Simulation summary

K2TlAsF6 (R3) by LDA -> mean electron mass 0.98 m_e
LiRb2TeF (P4/mmm) by r2SCAN -> energy of formation -1.72 eV/atom
VPd3 (Fmmm), under biaxial strain of +2% in the (001) plane by MEAM (force field) -> energy relative to the unstrained cell 4.457 meV/atom, mean in-plane stress, positive in tension 2.689 GPa
Ba2Pd6InSn (C2/m) by r2SCAN -> field gradient Vzz (Ba) 1.72 ×10²¹ V/m², field gradient's asymmetry (Ba) 0.19, quadrupole coupling size (Ba) 9.82 MHz, highest NQR line (Ba) 4.94 MHz, field gradient Vzz (In) -24.4 ×10²¹ V/m², field gradient's asymmetry (In) 0.07
Mg2Ni2Al (Immm) by r2SCAN -> width of hyperbolic range 0.00 eV, mean interband ε2 from 800 to 2500 nm 23
KNa3Au2Sb2 (Pm) by r²SCAN+rVV10 -> electrons per atom (filled shells, K 3p) 6.0, band centre from the valence band top (filled shells, K 3p) -14.34 eV, electrons per atom (filled shells, Au 5d) 9.8, band centre from the valence band top (filled shells, Au 5d) -3.91 eV, electrons per atom (filled shells, Sb 5s) 1.7, band centre from the valence band top (filled shells, Sb 5s) -8.66 eV
La2Zn3Si6 (Cmcm) by r2SCAN -> unscreened plasma energy of free electrons 2.42 eV, least unscreened plasma energy over polarisations 1.59 eV, lowest plasmon 14.72 eV, sunlight absorbed by an opaque piece 48 %, daylight through a 10 nm film 16 %, width of hyperbolic range 0.00 eV
Ba2TaMoN5 (Cmc21) by r2SCAN -> bulk over shear modulus 2.51, longitudinal sound speed 4.50 km/s, transverse sound speed 2.30 km/s, mean sound speed 2.57 km/s, Debye temperature 300 K, minimum lattice thermal conductivity 0.77 W/(m K)
Mg2AuAl (P63/mmc) by r2SCAN -> resistivity times mean free path along worst axis 31.0 ×10⁻¹⁶ Ω m²
ScNb2Ga2 (P4/mbm) by r2SCAN -> magnetisation 0.10 T, spin polarisation at Fermi level 8 %
SrRu2GeP (I4mm) by HSE06 (remark: without LO-TO splitting) -> top optical phonon 371 cm-1
KRb2InCl6 (R-3), lattice fixed to that of Cs2KInCl6 by PBEsol -> static permittivity 6.9
La2SnSi2 (Cmmm) by r2SCAN -> mean Bader charge (La) 1.36 e, mean Bader charge (Sn) -0.87 e, mean Bader charge (Si) -0.92 e
Zr5ZnSb3 (P63/mcm) by r2SCAN -> plasma energy 2.5 eV, root mean square Fermi speed 0.36 ×10⁶ m/s, states of both spins at Fermi level 0.39 per eV per atom, electron phonon coupling lambda 0.24, transport electron phonon coupling 0.25, phonon energy below which half of the transport coupling lies 17 meV
Mg5Pd4Au (P4/mmm) by r2SCAN (remark: metallic, and in good metals electrons carry most of the heat) -> bulk over shear modulus 3.81, longitudinal sound speed 4.22 km/s, transverse sound speed 1.86 km/s, mean sound speed 2.10 km/s, Debye temperature 248 K, minimum lattice thermal conductivity 0.69 W/(m K)
LiLa4NiO8 (Cmmm) by r²SCAN+U -> shear modulus 81.9 GPa, Young's modulus 207 GPa, Poisson ratio 0.27, density 6.85 g/cm³, hydrostatic bulk modulus 147 GPa, universal anisotropy index 0.12
BaNi2(AsO4)2 (R-3), temperature: 600 K by r²SCAN+U -> frequency below which heat is carried in 100 nm grains (50%) 71 cm-1, frequency below which heat is carried in 100 nm grains (90%) 241 cm-1
interface between Mo2C and AlP (001) by r2SCAN -> interface energy 1.50 J/m²
Sr3O2(SO4) (Cmc21) by r2SCAN -> vibrational free energy (50 K) 69 meV/atom, vibrational free energy (100 K) 65 meV/atom, vibrational free energy (200 K) 51 meV/atom, vibrational free energy (298 K) 29 meV/atom, vibrational free energy (600 K) -73 meV/atom, vibrational free energy (1000 K) -263 meV/atom
CaY2Pt3 (P4/mmm) by r2SCAN -> plasma frequency 6.16 eV, rms Fermi velocity 8.18 ×10⁵ m/s, resistivity times mean free path 11.1 ×10⁻¹⁶ Ω m², lowest plasma frequency 6.14 eV, highest plasma frequency 6.19 eV, resistivity times mean free path along best axis 10.8 ×10⁻¹⁶ Ω m²
tribasic barium phosphate (P21/c) by r2SCAN -> bulk over shear modulus 2.44, longitudinal sound speed 3.41 km/s, transverse sound speed 1.76 km/s, mean sound speed 1.97 km/s, Debye temperature 215 K, minimum lattice thermal conductivity 0.52 W/(m K)
LuMn4Al8 (I4/mmm), aluminum–manganese anti-site defect pair, charge: 0 by r2SCAN -> energy to exchange two nearby atoms 0.88 eV
IrIn4 (Im-3m) by PBEsol -> density of states within about 0.2 eV of the Fermi level 0.816 states/eV per atom
Sr2LaZn2As4 (C2/m) by r²SCAN+rVV10 -> interband ε2 (0.5 eV) 0.01, interband ε2 (0.75 eV) 0.11, interband ε2 (1 eV) 0.49, interband ε2 (1.25 eV) 1.2, interband ε2 (1.5 eV) 2.7, interband ε2 (2 eV) 3.9
Sr2Cu3AuAl4 (P-4m2) by r2SCAN -> reflectance (450 nm) 63 %, reflectance (550 nm) 67 %, reflectance (633 nm) 72 %, reflectance (650 nm) 71 %
Mg5ZnO6 (C2/m), Dy_Zn center by HSE06 (remark: 4f levels left out) -> transition level above valence band (+1/0) 5.46 eV, transition level below conduction band (+1/0) 0.04 eV
Sb2(SO4)3 (P21/c), Zr on Sb's site, site 4e at 0.12 0.2 0.44 by r²SCAN with HSE06 band edges -> zero phonon line (hole capture at charge 0) 4.16 eV, relaxation energy (hole capture at charge 0) 1.17 eV, mean phonon energy (hole capture at charge 0) 90 meV, emission peak if radiative (hole capture at charge 0) 3.00 eV, emission width at 300 K (hole capture at charge 0) 0.79 eV
CaCuZn2Se4 (I-42m) by PBEsol -> energy of formation -0.69 eV/atom
RhZnGe (I4/mmm) by r2SCAN -> net moment 0.00 μB/atom
AISe (I-42d), temperature: 300 by Boltzmann equation in PET-MAD, on a structure that the potential relaxed and DFT didn't -> mean lattice thermal conductivity at 300 K by the Boltzmann equation in a learned potential 0.67 W/(m K), lattice thermal conductivity in its best direction at 300 K by the Boltzmann equation in a learned potential 0.68 W/(m K), lattice thermal conductivity in its worst direction at 300 K by the Boltzmann equation in a learned potential 0.66 W/(m K), ratio of the best direction's lattice thermal conductivity to the worst's at 300 K by the Boltzmann equation in a learned potential 1.04, mean lattice thermal conductivity with one isotope of each element at 300 K by the Boltzmann equation in a learned potential 0.67 W/(m K), mean width of the phonons, as a share of their frequency, at 300 K by the Boltzmann equation in a learned potential 7.16 %; vs measured: thermal conductivity = 3 W/(m K) (chalcopyrite, 300 K)
SrAlSiN3 (Cc) by DD-r²SCANH with spin-orbit coupling -> excess of the least direct gap over the band gap by DD-r2SCANH 0.10 eV
SbCNS3F6 (P-1) by r²SCAN+rVV10 -> density 3.18 g/cm³, energy above competing phases 87 meV/atom, cohesive energy 3.85 eV/atom